Computed values

compound & symmetry & case & functional & remark & result \\
\hline
Ca3Ga5 & Cmcm & - & HSE06 + spin-orbit coupling & - & undoped conductivity over relaxation time (a, 300 K) 360 ×10¹⁸ per Ω m s; undoped conductivity over relaxation time (a, 600 K) 350 ×10¹⁸ per Ω m s; undoped conductivity over relaxation time (a, 900 K) 340 ×10¹⁸ per Ω m s; undoped conductivity over relaxation time (b, 300 K) 95 ×10¹⁸ per Ω m s; undoped conductivity over relaxation time (b, 600 K) 96 ×10¹⁸ per Ω m s; undoped conductivity over relaxation time (b, 900 K) 97 ×10¹⁸ per Ω m s \\
Gd2IrO6 & P2_12_12_1 & - & r2SCAN meta-GGA & - & shear modulus 58.8 GPa; Young's modulus 155 GPa; Poisson ratio 0.32; density 8.30 g/cm³; hydrostatic bulk modulus 139 GPa; universal anisotropy index 0.09 \\
Rb2CeNdSe4 & P2/m & - & r2SCAN+rVV10 & 4f levels left out & energy above hull 0.0 meV/atom; density 4.92 g/cm³; net moment without the 4f moments of Nd 0.00 μB per formula unit \\
Mg4PdGa3 & Pmm2 & - & r2SCAN meta-GGA & - & interband ε2 (3 eV) 13; interband ε2 (5 eV) 3.6 \\
MgCo5MnO12 & P1 & - & r2SCAN+U+rVV10 & - & formation energy -1.29 eV/atom \\
Ac2NpN2Te2 & C2/m & - & r2SCAN+rVV10 & - & energy above hull 0.0 meV/atom; cohesive energy 5.72 eV/atom; density 8.77 g/cm³; formation energy with spin-orbit coupling -1.821 eV/atom \\
SrLa3Mn3CrO12 & R3 & at 300 K & r2SCAN+U & - & median free path (heat carriers) 2.8 nm; median speed (heat carriers) 2.4 km/s; median lifetime (heat carriers) 1.4 ps \\
RuO4 & I-42m & 6 GPa & HSE06+BSE & - & energy of the lowest bright exciton 2.935 eV \\
Zn2Cr3O8 & P-1 & - & r2SCAN + spin-orbit coupling & - & spin magnetisation 0.51 T \\
amorphous ITZO (Zn:In:Sn = 79:13:8) & - & - & r2SCAN+rVV10 & a learned potential made the glass & density 5.92 g/cm³ \\
AgPdF6 & P-1 & - & r2SCAN meta-GGA & - & magnetisation 0.11 T \\
TaVO5 & P2_1/c & (10-1) surface & r2SCAN+U+rVV10 & perhaps lowered by a distortion & surface energy 1.00 J/m2 \\
Cd3ZnF8 & Pm-3m & - & r2SCAN + spin-orbit coupling & - & valence spin splitting 0.00 meV; valence spin splitting coefficient α 0.00 eV Å; conduction spin splitting 0.00 meV; conduction spin splitting coefficient α 0.00 eV Å \\
AgMnNpS4 & Imma & - & r2SCAN meta-GGA & - & nearest neighbours (Mn–S) 2.41 Å; nearest neighbours (Ag–S) 2.49 Å; nearest neighbours (Np–S) 2.64 Å \\
GaAl2N3 & Cm & Si on Al's site, site 2a at 0.67 0 0.33, in the growth that favours it most & r2SCAN with HSE06 band edges & - & formation energy with Fermi level in mid gap -0.24 eV \\
BaBON & P2_1/c & - & r2SCAN meta-GGA & - & elastic constant (C44) 31.7 GPa; elastic constant (C55) 31.3 GPa; elastic constant (C66) 34.5 GPa; elastic constant (C15) -12.1 GPa; elastic constant (C25) -10.1 GPa; elastic constant (C35) -15.1 GPa \\